DFT results

formula; space group; method; formation energy [eV/atom]; measured
B20 cobalt monosilicide; P213; vdW-DF3-opt2; -0.61; formation enthalpy = -24 kcal/mol (FeSi type)
Y4AlSb5; I4/m; PET-OMAD-S (machine-learned potential); -0.87; -
BaCoNi3O8; R-3m; DFT-PBEsol; -1.28; -
TaZr2MoP4; Pmm2; DFT (LDA); -1.07; -
Cu3AgAl2; C2/c; DFT (r2SCAN); -0.11; -
La6Si2PBr3; C2/m; r2SCAN+rVV10; -1.51; -
La6SiSb2Se3; C2/m; r2SCAN+rVV10; -1.79; -
o-lutetium manganite; -; r2SCAN+U; -3.00; -
BaNa2SnS2Se2; C2; DFT (r2SCAN); -1.37; -
Na4Mn3CrSe8; R-3m; DFT (r2SCAN); -1.03; -
LuNbSe4; C2/c; SevenNet-l3i5 (machine-learned potential); -1.04; -
La2Rh3IrAs4; P-4m2; DFT (r2SCAN); -1.02; -